Computed values

half-Heusler LuPtSb [F-43m] by HSE06 => computed band gap 0.42 eV
GaInAsSb [P4/mmm, tetragonal], at 1 gigapascals by r2SCAN+rVV10 => density of states within about 0.2 eV of the Fermi level 0.525 states/eV per atom, mean Fermi velocity 8.393 10⁵ m/s
EuYbH2Br2 [P4mm] by r²SCAN => electron mass (in the ab plane) 0.48 m_e, electron mass (along c) 0.40 m_e
Sn2MnSr2O8 [C2/m, monoclinic] by r2SCAN+U => rms displacement along one axis at 298 K (Sr) 0.081 Å, rms displacement along one axis at 298 K (Mn) 0.063 Å, rms displacement along one axis at 298 K (Sn) 0.065 Å, rms displacement along one axis at 298 K (O) 0.081 Å
GaMg3Sr4 [P4/mmm, tetragonal] by r²SCAN => mean Bader basin volume (Sr) 24.4 Å³, mean Bader basin volume (Mg) 45.7 Å³, mean Bader basin volume (Ga) 43.0 Å³
a-Ge30Sb18Te52 (at.%) by r2SCAN+rVV10 (remark: a learned potential made the glass) => harmonic heat capacity (500 K) 0.224 J/(g K), harmonic heat capacity (600 K) 0.225 J/(g K)
AuK5As2 [P63/mmc, hexagonal] by r2SCAN+rVV10 => electron mass (in the ab plane) 0.35 m_e, electron mass (along c) 0.20 m_e
TlGeTe2 [P-421m], (201) surface by r2SCAN+rVV10 => surface energy 0.22 J/m²
BiY3O7 [Cmcm, orthorhombic] by r2SCAN shifted to the HSE06 gap => refractive index at long wavelengths 2.04, electronic permittivity 4.17, refractive index at 589 nm 2.11, birefringence at long wavelengths 0.067, birefringence at 589 nm 0.075, Abbe number 19
InAu2AgBa [I-4m2, tetragonal] by r²SCAN => states at the Fermi level per eV per atom of its element (Ba 5d) 0.37, states at the Fermi level per eV per atom of its element (Ag 4d) 0.033, states at the Fermi level per eV per atom of its element (Au 5d) 0.070, states at the Fermi level per eV per atom of its element (In 5s) 0.086, states at the Fermi level per eV per atom of its element (In 5p) 0.65
W3Ta4Ti4 [C2/m, monoclinic] by r²SCAN => shear modulus 70.4 GPa, Young's modulus 188 GPa, Poisson ratio 0.33, density 13 g/cm³, hydrostatic bulk modulus 186 GPa, universal anisotropy index 0.07
Ir3CoRh4Mn4Si4 [P-43m, cubic] by SCAN+rVV10 => net moment 1.25 μB per atom
LaCsSTe [R3m, rhombohedral] by LDA => computed widest gap near the Fermi level 1.526 eV, computed gap between filled and empty levels 1.526 eV
InFeZr2 [P4/mmm, tetragonal] by PET-OMat-S (machine-learned potential) => lowest optical phonon at the zone centre (negative if imaginary) 91.47 cm⁻¹
AlAg4Sc5 [P4/mmm, tetragonal] by r²SCAN => bulk modulus 88 GPa
RbPu2Br5 [I4/mcm] by r2SCAN+rVV10 => energy of formation -1.91 eV per atom
B-Ta2O5 [C2/c, monoclinic], biaxially strained by +1% in the (100) plane by G0W0+BSE => binding energy of the lowest direct exciton 0.466 eV, energy of the lowest bright exciton 4.718 eV, refractive index at 589 nm with excitons 2.338 [measured: unstrained Ta2O5 (phase not stated): refractive index 2.27 (at 488 nm)]
PtRh4La2Ge3 [P-4m2, tetragonal] by r²SCAN => volume 18.7 Å³ per atom
Ga2Ge2O7 [C2/c, monoclinic] by PBEsol (remark: doubtful) => hole mass (harmonic mean over directions) 7.321 m_e
Ga2La [Fd-3m, cubic] by r²SCAN => resistivity at 300 K 71.2 μΩ cm
Zn2AuSc [F-43m, cubic] by r²SCAN => nearest neighbours (Au–Zn) 2.78 Å, nearest neighbours (Sc–Au) 2.78 Å, nearest neighbours (Sc–Zn) 2.78 Å
LiNbO3-type SnMgO3 by r²SCAN => powder d 1.99 pm/V, largest d with pump and harmonic polarised alike 3.71 pm/V, Miller ratio 0.096 pm/V
CdNaAs [Pnma, orthorhombic], electrons in the conduction band by HSE06 + SOC => Seebeck coefficient at 600 K (doping 1e+18 per cm³) -137 μV/K, Seebeck coefficient at 600 K (doping 1e+19 per cm³) -71 μV/K
InRbGeTe3 [Cmcm, orthorhombic] by r2SCAN+rVV10 => volume 34.3 Å³ per atom
Pb4Ru4O13 [F-43m] by r2SCAN+rVV10 => density 8.88 g/cm³, energy above competing phases -42 meV/atom, cohesive energy 4.94 eV/atom, states at Fermi level 0.27 per eV per atom
Al4PAs3 [Amm2] by HSE06@PBE => computed smallest direct gap 2.072 eV
Ag3YbP2S8 [C2/c, monoclinic] by r²SCAN => electrons per atom (filled shells, S 3p) 4.6, band centre from the Fermi level (filled shells, S 3p) -2.90 eV
InZrPd2 [P63/mmc, hexagonal] by r²SCAN => reflectance (450 nm) 47 %, reflectance (550 nm) 52 %, reflectance (633 nm) 42 %, reflectance (650 nm) 40 %
BaMg6Ag4 [P-6m2] by r²SCAN => volume 22.8 Å³ per atom
Sc6C2S [P-31m, trigonal] by r²SCAN => resistivity times mean free path along worst axis 27.8 ×10⁻¹⁶ Ω m²
CoAl(110) on C(111) (diamond structure) by r2SCAN+rVV10 (remark: this method failed its lab check) => work of separation 1.79 J/m², work of adhesion (at most twice the metal's surface energy) 1.79 J/m², contact angle 109 degrees
GaMn2W(110) slab [P4/mmm, tetragonal], thickness t = 6.3 Å by PET-OMat-S (machine-learned potential) => surface energy 2.20 J/m²